Computed values

OFR2 gives Sr2SiH8 in #12 an electron effective mass of 0.62 electron masses.
optB88-vdW gives C6H10Cl4N4Sn in #2 (remark: doubtful) an electron effective mass of 3.24 electron masses.